When Zn₂Be₂MgS₅ (space group R3m) is calculated with DFT (PBEsol), the volume of the unit cell (hexagonal axes) is 533.3 Å³ and the number of formula units Z is 3.
We ran DFT (r2SCAN) on InNiGe (space group C2/m) and found that its volume of the conventional unit cell (Z = 4) is 216.1 Å³.